Co2PtNi (Cmmm) by DFT-PBE (remark: another spin order may be lower) -> magnetic moment 4.56 μB per formula unit
orthorhombic MnCoB (#69) by DFT-r2SCAN -> total spin moment 1.88 μB/formula unit
CuPtAsS2 (Cmc21) by DFT-r2SCAN -> total magnetic moment per formula unit 0.00 μB
CsMn4PSe3 (Amm2) by r2SCAN+rVV10 -> total magnetic moment 0.00 μB per formula unit